DFT results

DFT (r2SCAN) predicts that CuNi3O6 in R3 has a max. atomic moment of 1.33 μB, a magnetisation μ$_{0M}$ of 0.13 T, a magnitude of the spin polarization at the Fermi level of 100 % and an E(lowest non-FM order) − E(FM) of -24 meV per magnetic atom.

hybrid DFT (HSE06) gives the Ga–vacancy complex ($\mathrm{Ga_{Ge}}$–$\mathrm{V_{O}}$) in rutile GeO$_2$ an ε(+/-) − E$_v$ of 2.99 eV and an E$_c$ − ε(+/-) of 0.75 eV.

DFT (r2SCAN) gives perovskite CrSrO$_3$ a formation energy per atom of -2.7 eV atom⁻¹.

PBEsol+D3(BJ) predicts that Pb2HgZn3O6 in P3m1 has a formation energy per atom of -1.0 eV atom⁻¹.

DFT (r2SCAN) gives TiAg$_2$SrF$_8$ in P2/m a ratio of bulk modulus to shear modulus of 2.56, a longitudinal wave speed c$_L$ of 3.74 km s⁻¹, a shear-wave speed c$_s$ of 1.90 km s⁻¹, an average elastic wave velocity v$_m$ of 2.13 km s⁻¹, a Debye temperature of 258 K and an amorphous limit of the lattice thermal conductivity of 0.69 W/(m·K).

DFT (r2SCAN) gives WZr$_3$N$_6$ in Iba2 a compression modulus of 155 GPa.

vdW-DF3-opt2 gives Pb3Sn3Se5S in Cm an E$_{exf}$ of 31.1 meV/Å^2.

DFT (r2SCAN) predicts that WSr$_2$N$_3$ in P-1 has a specific heat capacity at constant volume c$_V$ (T = 298 K) of 0.302 kJ/(kg K).

DFT (r2SCAN) predicts that CrSr$_3$N$_3$ in P6$_3$/m has a N(E$_F$) of 0.12 per eV per atom.

HSE06 with independent particles predicts that Cr$_2$NaRb$_3$O$_8$ in P-3m1 has an Abbe number from the HSE06 band structure of 21.3, an ε$_∞$ (HSE06-IPA) of 3.31 and an α at 193 nm based on the HSE06 electronic structure of 50.31 per μm.

AM05 gives Ba4Sn2As5 in P2/m (remark: doubtful: it includes the strain energy of another functional's geometry) a formation energy per atom of -0.8 eV atom⁻¹.

DFT (r2SCAN) gives CuCa$_5$ in Pmma a crystal density of 2.02 g/cc.

r2SCAN+rVV10 predicts that NpLi$_4$O$_5$ in I4/m has a compression modulus of 96 GPa.

hybrid DFT (HSE06) gives Te vacancy in Cu2HgSiTe3Se in Cm (site 2a at 0.64 0 0.21) an acceptor ionization energy (0/-) of 0.58 eV and an E$_c$ − ε(0/-) of 0.13 eV.

DFT (r2SCAN) gives CrSrF$_6$ in Fm-3m a magnetization M of 0.2 μ_B/atom.

DFT (r2SCAN) predicts that K2Ba2ZrSb2Te2 in P21/c has an average volume per atom of 44 Å3/atom.

DFT (r2SCAN) predicts that Al$_5$Ni$_3$PtIr in P4mm ((001) plane strained biaxially by +1.2%) has an average volume per atom of 13 Å3/atom.

DFT (r2SCAN) gives PbPd$_6$Th in P4/mmm a Fermi-level DOS including spin-orbit effects of 0.19 per eV per atom.

DFT (r2SCAN) gives the TaAsO$_5$ (100) surface in P4/n (film 6.6 angstroms in thickness) a surface ionization potential (IP) of 8.5 eV.

optPBE-vdW predicts that InCo$_3$Mn$_2$ in Cmmm (same cell size and shape as Mn$_2$Co$_3$Al) has a magnetization M of 1.3 μ_B/atom.

DFT (r2SCAN) gives spinel Mg$_2$GeO$_4$ a Debye average elastic wave velocity (v$_m$) of 5.52 km s⁻¹, a maximum sound velocity over all directions of 8.87 km s⁻¹, a slowest speed of sound in any crystal direction of 4.48 km s⁻¹, a longitudinal acoustic impedance of the polycrystalline aggregate of 37.6 MRayl and an amorphous limit of the lattice thermal conductivity at 300 K from the Cahill model of 1.57 W/(m·K).

r2SCAN+U predicts that MnSr$_2$AsO$_6$ in I4/m has a Sr root mean square displacement (1D RMSD) at 0 K of 0.039 angstrom, a Mn root mean square displacement (1D RMSD) at 0 K of 0.037 angstrom, an As root mean square displacement (1D RMSD) at 0 K of 0.031 angstrom and an O root mean square displacement (1D RMSD) at 0 K of 0.057 angstrom.

hybrid DFT (HSE06) gives ordered Mg$_{0.5}$Hg$_{1.5}$La in P4/mmm (remark: doubtful: it relaxed to a cell whose proportions differ from the given one's by over 8%) a DOS within ~0.2 eV of E$_F$ of 0.690 states/eV per atom.

hybrid DFT (HSE06) gives ReNd$_3$O$_7$ in Cmcm (remark: 4f moments left out) a magnitude of the largest Re magnetic moment within atomic spheres of 0.90 μB.

r2SCAN+rVV10 gives Pm-3m ScRh3(100) on Pnma YCuS2(100) a shortest interatomic distance across the interface of 2.20 angstrom and an interface dipole Δ of 0.40 eV.

hybrid DFT (HSE06) gives Zr$_2$LaF$_{11}$ in Ibam a calculated band-gap energy of 8.3 eV.

DFT (r2SCAN) gives Cu$_4$HfSi$_2$ in P4$_2$/mnm an average volume per atom of 13 Å3/atom.

r2SCAN+rVV10 with HSE06 band edges predicts that a S-site vacancy in PbS in Cmcm (in the growth environment that most promotes this defect) (remark: further charges may be stable) has an E$_f$(q = +2, E$_F$ = E$_{VBM}$) of -1.00 eV, an E$_f$(q = +1, E$_F$ = E$_{VBM}$) of -0.05 eV and an E$_f$(q = 0, E$_F$ = E$_{VBM}$) of 0.95 eV.

r2SCAN+SOC predicts that TiInCuS$_4$ in Imma (remark: The undoped crystal's own electrons and holes change the coefficient by 10 μV/K or more up to 10¹⁹ per cm³ at 300 K, up to 10²⁰ at 600 K and up to 10²¹ at 900 K, and the second set's often at heavier doping and lower temperature too. Those values hang on the gap, and on giving electrons and holes the same relaxation time. r2SCAN can close a real gap. HSE06 gives these bands a gap of 0.58 eV) has an undoped conductivity σ divided by scattering time τ at 300 K of 1.0 ×10¹⁸ per Ω m s, an undoped conductivity σ divided by scattering time τ at 600 K of 3.0 ×10¹⁸ per Ω m s and an undoped conductivity σ divided by scattering time τ at 900 K of 6.3 ×10¹⁸ per Ω m s.

rev-vdW-DF2 predicts that Sr$_2$OCN$_2$ in Ibam has a crystal density of 3.94 g/cc and an energy relative to competing phases of 59 meV per atom.

DFT (r2SCAN) gives La3RhIn2Al3 in P-62m an interband ε$_2$ averaged over 800–2500 nm of 32.

DFT (r2SCAN) predicts that Zn$_3$AuCa$_4$ in Pmm2 has a Fermi-level DOS including spin-orbit effects of 0.67 per eV per atom.